## CsAc2AgS4 [Cmcm]
r2SCAN+rVV10 results
V_zz(Ac): 7.15 ×10²¹ V/m²
EFG asymmetry parameter η at the Ac site: 0.17

## Tl4TeSe4 [No. 12]
r2SCAN+rVV10 results
V_zz(Te): 5.19 ×10²¹ V/m²
EFG asymmetry parameter η at the Te site: 0.09

## La3MgN3 [No. 123]
r2SCAN results
V_zz(Mg): -3.23 ×10²¹ V/m²
EFG asymmetry parameter η at the Mg site: 0.00
magnitude of e²qQ/h at the Mg site: 15.5 MHz
highest-frequency Mg NQR line: 4.66 MHz

## Zr2TiSe4 [No. 12]
r2SCAN results
V_zz(Zr): -5.40 ×10²¹ V/m²
EFG asymmetry parameter η at the Zr site: 0.15
magnitude of e²qQ/h at the Zr site: 23.0 MHz
highest-frequency Zr NQR line: 6.86 MHz
V_zz(Ti): -4.95 ×10²¹ V/m²
EFG asymmetry parameter η at the Ti site: 0.83